{"compound": "α-manganese sulfate", "method": "vdW-DF2", "spin magnetic moment of Mn [μB]": 4.15, "experiment": "ordered moment 4.8 μB (orthorhombic, for Mn, 4.2 K)"}